According to r2SCAN+SOC, rhombohedral CuGaTeSe (space group R3m) (remark: The undoped crystal's own electrons and holes change the coefficient by 10 μV/K or more up to 10²⁰ per cm³ at 300 K, up to 10²¹ at 600 K and up to 10²¹ at 900 K, and the second set's often at heavier doping and lower temperature too. Those values, of which some even have their sign reversed, hang on the overlap, and on giving electrons and holes the same relaxation time. r2SCAN can close a real gap. HSE06 gives these bands no gap) has a thermoelectric power of the undoped crystal at 300 K of -40 uV/K, a thermoelectric power of the undoped crystal at 600 K of -59 uV/K and a thermoelectric power of the undoped crystal at 900 K of -61 uV/K.

According to DFT-r2SCAN, orthorhombic germanium dioxide (GeO$_{2}$) (space group Ima2) has a hydrostatic pressure coefficient of the energy gap of 63.6 meV/GPa, a calculated band-gap deformation potential dE_g/d ln V of -1.33 eV, a calculated direct band gap deformation potential ∂E$_{g}$,dir/∂ln V of -1.67 eV and a bulk modulus of 20.9 GPa. Measurements on GeO2 (rutile, P42/mnm) find a bulk modulus of 257.6 GPa (ultrasonics).

At the DFT-r2SCAN level, tetragonal CrNi$_{6}$Zn intermetallic (space group P4/mmm) shows an elastic stiffness C11 of 277 GPa, an elastic stiffness C12 of 156 GPa, an elastic stiffness C13 of 156 GPa, an elastic stiffness C33 of 267 GPa, an elastic stiffness C44 of 129 GPa and an elastic stiffness C66 of 129 GPa.

According to DFT-r2SCAN, hexagonal Rb$_{2}$SnGe$_{3}$O$_{9}$ (space group P6$_{3}$/m) has a d$_{NN}$(Ge–O) of 1.72 angstrom, a d$_{NN}$(Sn–O) of 2.05 angstrom and a d$_{NN}$(Rb–O) of 2.90 angstrom.

At the DFT-HSE06 level, Lu2WO6 (space group P42/mnm) shows a calculated minimum vertical gap between the valence and conduction bands of 4.15 eV.

According to rigid-ion Morse (force field), tetragonal barium zirconium tin oxide (Ba$_{2}$ZrSnO$_{6}$) (space group I4/m) has a mean atomic volume of 14.4 A^3/atom.

At the DFT-PBEsol level, orthorhombic strontium trisulfide (SrS$_{3}$) (space group Aea2) shows an enthalpy of formation of -1.09 eV atom⁻¹.

According to r2SCAN+U, Cu2Ge(PO4)2(OH)2·4H2O (space group P21/c) has a ΔE$_{hull}$ of 0.0 meV per atom and a ρ$_{calc}$ of 3.09 g/cm³.